* zinc-blende BeS (F-43m), -2% biaxial strain in the (001) plane: LDA (VWN) electron effective mass 0.36 electron masses
* CsErSiS₄ (#19): r2SCAN meta-GGA refractive indices for light polarised (along a) 2.159, refractive indices for light polarised (along b) 2.119, refractive indices for light polarised (along c) 1.953
* CdZn₃Si₄As₈ (#1): AMSET (on r2SCAN's bands) mobility of electrons in the cell 467.6 cm²/(V s), mobility of holes in the cell 307.3 cm²/(V s)
* Al₁₂Si (#204), (1 1 0) face, Al-terminated, with 2 Al beneath: r2SCAN meta-GGA work function 4.2 eV